DFT results

compound	symmetry	case	expt.	theory	remark	result
TiSiC₂	P4̄m2, #115	ε_biax = +2% in the (110) plane, all other strains zero	-	PBE	-	hole eff. mass (directional harmonic avg.) 1.233 m_0
ordered AlP₀.₅Sb₀.₅	P4̄m2, #115	at 1 GPa	-	PBE	-	hole eff. mass (directional harmonic avg.) 0.239 m_0
c-boron nitride	-	-	-	PBE+D3	-	hole eff. mass (directional harmonic avg.) 0.522 m_0
antifluorite sodium oxide	-	-2% uniaxial deformation along [001]	-	optB88-vdW	doubtful	hole eff. mass (directional harmonic avg.) 1.392 m_0
ordered AlP₀.₂₅As₀.₇₅	I4̄2m, #121	-	-	PBE	-	hole eff. mass (directional harmonic avg.) 0.256 m_0
arsenic trisulfide (As₂S₃)	-	free-standing 2D crystal	-	PBE	-	hole eff. mass (directional harmonic avg.) 0.644 m_0
lithium zirconium nitride (Li₂ZrN₂)	P3̄m1, #164	(0001) in-plane biaxial strain of +0.8%	-	PBE	-	hole eff. mass (directional harmonic avg.) 0.502 m_0
ordered CaZr₀.₅Ti₀.₅O₃	P4/mmm, #123	-	-	PBEsol	-	hole eff. mass (directional harmonic avg.) 1.480 m_0
alpha-germanium telluride	R3m, #160	ε_biax = +2% in the (0001) plane, all other strains zero	GeTe (R3m): hole mass 0.3 m_e (2e+20 carriers per cm³, density-of-states)	PBE	-	hole eff. mass (directional harmonic avg.) 0.275 m_0; ΔE vs. the undeformed cell 7.248 meV atom⁻¹; average of the two in-plane principal stresses (tension taken as positive) 1.947 GPa
defect chalcopyrite zinc indium selenide	-	-	-	PBEsol	-	hole eff. mass (directional harmonic avg.) 0.221 m_0; shear modulus (VRH average) 18.92 GPa; E_VRH 47.95 GPa; elastic constant C11 48.98 GPa; elastic constant C12 28.70 GPa; elastic constant C13 25.87 GPa
In₂AlP₂As	Imm2, #44	-	-	LDA	-	hole eff. mass (directional harmonic avg.) 0.165 m_0
ordered Mg₂Hf₀.₅Zr₀.₅O₄	C2/m, #12	-	-	PBEsol	doubtful	hole eff. mass (directional harmonic avg.) 1.785 m_0
2H-silver gallium oxide	-	-	-	PBEsol	doubtful	hole eff. mass (directional harmonic avg.) 1.397 m_0
zinc-blende GaP	F-43m	at 8 GPa	GaP (F-43m) at ambient pressure: hole mass 0.5 m_e (298 K)	WC	-	hole eff. mass (directional harmonic avg.) 0.227 m_0
HfGeSi₂O₈	C2, #5	-	-	PBE	doubtful	hole eff. mass (directional harmonic avg.) 2.796 m_0
wurtzite aluminum arsenide	P6₃mc, #186	-	-	LAK	-	hole eff. mass (directional harmonic avg.) 0.333 m_0
3C-SiC	F-43m	-3% uniaxial strain along [001], other dimensions held	unstrained SiC (3C, F-43m): hole mass 0.45 m_e	PBE	-	hole eff. mass (directional harmonic avg.) 0.496 m_0; ΔE vs. the undeformed cell 11.43 meV atom⁻¹; uniaxial normal stress (compression negative) -11.76 GPa
ordered InSb₀.₂₅P₀.₇₅	P4̄3m, #215	-	-	mBJ	-	hole eff. mass (directional harmonic avg.) 0.185 m_0
ordered ZnS₀.₅Te₀.₅	P3m1, #156	at 2 GPa	-	LDA	-	hole eff. mass (directional harmonic avg.) 0.257 m_0
potassium scandium titanium oxide KScTi₂O₆	I4̄2m, #121	-	-	PW91	-	hole eff. mass (directional harmonic avg.) 1.122 m_0
K2PdC2	P-3m1	+1.5% uniaxial strain along [0001]	-	AM05	doubtful	hole eff. mass (directional harmonic avg.) 0.801 m_0
BAlAsSb	P3m1	-	-	SCAN	-	hole eff. mass (directional harmonic avg.) 0.235 m_0
hafnium nickel germanide HfNiGe	F4̄3m, #216	-	-	PBE	-	hole eff. mass (directional harmonic avg.) 0.501 m_0; shear modulus (VRH average) 81.77 GPa; E_VRH 206.0 GPa; elastic constant C11 245.9 GPa; elastic constant C12 91.35 GPa
indium gallium aluminum nitride InGaAlN₃	P3m1, #156	-	-	PBEsol	doubtful	hole eff. mass (directional harmonic avg.) 0.379 m_0